Computed values

Co3NiSi8 (space group #166) by GGA-PBE -> cell volume (hexagonal axes, Z = 3) 464.4 Å³
Ba2Mg4In3Sn (space group #115) by r2SCAN meta-GGA -> unit-cell volume (10 atoms) 297.8 Å³
SrMg2As2O8 (space group #148) by GGA-PBEsol -> unit cell volume (hexagonal axes) 471.0 Å³, number of atoms in the cell 39
AcBr2I (space group #63) by GGA-PBEsol -> cell volume (16 atoms) 526.6 Å³
half-Heusler TiNiGe (space group F-43m) by SCAN -> cell volume V 175.0 Å³, number of atoms in the cell 12
ZnInGa2As3Te (space group Pmn21) by r2SCAN+rVV10 -> cell volume 402.6 Å³, number of formula units Z 2, volume per atom 25.16 Å³
CuI (space group #160) by SevenNet-0+D3(BJ) (machine-learned potential) -> volume of the unit cell (hexagonal axes, 24 atoms) 634.9 Å³, volume per atom 26.45 Å³
Bi3AlO6 (space group #146) by GGA-PBE -> unit cell volume (hexagonal axes) 438.8 Å³, number of formula units Z 3, volume per atom 14.63 Å³
GeP4S7 (space group #164) by r2SCAN+rVV10 -> unit cell volume (Z = 1) 218.3 Å³, volume per atom 18.19 Å³
Ta4Ru2NiPdSn4 (space group I-4) by GGA-PBEsol -> volume of the conventional unit cell (Z = 2) 453.4 Å³
GeSiC (space group #119) by PET-OMat-S (machine-learned potential) -> unit cell volume (12 atoms) 170.4 Å³
SrCaNCl (space group #186) by GGA-PBEsol -> unit cell volume 163.1 Å³, number of formula units Z 2
Mg2Sc6O (space group #225) by HSEsol -> unit-cell volume 735.1 Å³, number of atoms in the cell 36
KBiSe2 (space group #127) by MS1 -> unit cell volume (8 atoms) 245.5 Å³
Y3Al3Ta2O14 (space group #5) by r2SCAN meta-GGA -> unit cell volume 604.5 Å³, number of atoms in the cell 44, volume per atom 13.74 Å³
ScRuZn5 (space group #123) by HSE06 hybrid DFT -> cell volume (Z = 1) 119.7 Å³